Simulation summary

We ran full matrix elements in PBEsol, on HSE06's bands on Al2GeTe in I-42d (carriers: holes) and found that its hole mobility from full matrix elements is 380 cm²/(V s).